When C4H5N3O2 (space group P1, triclinic) (at 8 GPa) is calculated with HSE06+D3, the longest distance from C to its first shell of neighbours is 1.387 Å and the change in volume is -22.55 %.